Simulation summary

| Formula | Space group | System | Method | Remark | Result |
|---|---|---|---|---|---|
| AuCuB2S4 | No. 1 | - | WC | doubtful: it includes the strain energy of another functional's geometry | ΔH_f -0.2 eV per atom |
| La4Si2O7S3 | I41/amd | Zr on La's site, site 16h at 0 0.01 0.34 | HSE06 | - | (+2/+1) defect level above the top of the valence band 0.01 eV; (+2/+1) defect level below the bottom of the conduction band 3.73 eV; (+1/0) defect level above the top of the valence band 2.74 eV; (+1/0) defect level below the bottom of the conduction band 1.01 eV; (0/−1) defect level above the top of the valence band 3.06 eV; (0/−1) defect level below the bottom of the conduction band 0.68 eV |